Calculated properties

Within rev-vdW-DF2, B2Al2N3P (space group Pmm2) is found to have a conventional cell volume (Z = 1) of 77.10 Å³.
Within PBE, NaTa3N5 (space group Cmcm) is found to have a conventional cell volume (36 atoms) of 430.6 Å³.
NiSn2O5 (space group P-1) was studied in r²SCAN+U+rVV10, where its conventional cell volume (16 atoms) equals 181.8 Å³.
W3RhAl4 (space group Cmmm) was studied in BEEF-vdW, where its conventional cell volume (Z = 2) equals 241.2 Å³.